Within r²SCAN shifted to the HSE06 gap, Gd2WO6 [P212121] is found to have an energy at which direct absorption first reaches 1 per micrometre of 4.97 eV, a theoretical absorption onset relative to the band gap of 0.01 eV, an energy at which direct absorption first reaches 10 per micrometre of 5.21 eV, a direct optical absorption coefficient α at λ = 589 nm of 0.00 per μm and an ideal solar cell efficiency η (thickness L = 0.5 μm, direct absorption) of 0.0 %.
NaBiMoO4(SO4) [I-4] was studied in r²SCAN shifted to the HSE06 gap + SOC, where its energy at which direct absorption first reaches 1 per micrometre equals 4.21 eV, its theoretical absorption onset relative to the band gap equals 0.18 eV, its energy at which direct absorption first reaches 10 per micrometre equals 4.27 eV, its direct optical absorption coefficient α at λ = 589 nm equals 0.00 per μm and its ideal solar cell efficiency η (thickness L = 0.5 μm, direct absorption) equals 0.0 %.
SrCd2Br6·8H2O [P21212] was studied in r²SCAN+rVV10 shifted to the HSE06 gap, where its energy at which direct absorption first reaches 1 per micrometre equals 4.57 eV, its theoretical absorption onset relative to the band gap equals 0.23 eV, its energy at which direct absorption first reaches 10 per micrometre equals 5.20 eV, its direct optical absorption coefficient α at λ = 589 nm equals 0.00 per μm and its ideal solar cell efficiency η (thickness L = 0.5 μm, direct absorption) equals 0.0 %.
C8H11N4NaO8 [P-1] was studied in r²SCAN+rVV10 shifted to the HSE06 gap, where its energy at which direct absorption first reaches 1 per micrometre equals 4.00 eV, its theoretical absorption onset relative to the band gap equals 0.10 eV, its energy at which direct absorption first reaches 10 per micrometre equals 4.96 eV, its direct optical absorption coefficient α at λ = 589 nm equals 0.00 per μm and its ideal solar cell efficiency η (thickness L = 0.5 μm, direct absorption) equals 0.0 %.
Fr3MnBr5 [I4/mcm] was studied in r²SCAN+U+rVV10 shifted to the HSE06 gap, where its energy at which direct absorption first reaches 1 per micrometre equals 4.77 eV, its theoretical absorption onset relative to the band gap equals 0.15 eV, its energy at which direct absorption first reaches 10 per micrometre equals 5.94 eV, its direct optical absorption coefficient α at λ = 589 nm equals 0.00 per μm and its ideal solar cell efficiency η (thickness L = 0.5 μm, direct absorption) equals 0.0 %.
Within r²SCAN+rVV10 shifted to the HSE06 gap, GdI2Cl [C2/m] is found to have an energy at which direct absorption first reaches 1 per micrometre of 4.04 eV, a theoretical absorption onset relative to the band gap of 0.29 eV, an energy at which direct absorption first reaches 10 per micrometre of 4.96 eV, a direct optical absorption coefficient α at λ = 589 nm of 0.00 per μm and an ideal solar cell efficiency η (thickness L = 0.5 μm, direct absorption) of 0.0 %.
C4H6K2MoO11 [P21] was studied in r²SCAN+U+rVV10 shifted to the HSE06 gap, where its energy at which direct absorption first reaches 1 per micrometre equals 4.54 eV, its theoretical absorption onset relative to the band gap equals 0.01 eV, its energy at which direct absorption first reaches 10 per micrometre equals 4.56 eV, its direct optical absorption coefficient α at λ = 589 nm equals 0.00 per μm and its ideal solar cell efficiency η (thickness L = 0.5 μm, direct absorption) equals 0.0 %.
Mg2(PO4)Cl [Pna21] was studied in r²SCAN shifted to the HSE06 gap, where its energy at which direct absorption first reaches 1 per micrometre equals 7.12 eV, its theoretical absorption onset relative to the band gap equals 0.26 eV, its energy at which direct absorption first reaches 10 per micrometre equals 8.25 eV, its direct optical absorption coefficient α at λ = 589 nm equals 0.00 per μm and its ideal solar cell efficiency η (thickness L = 0.5 μm, direct absorption) equals 0.0 %.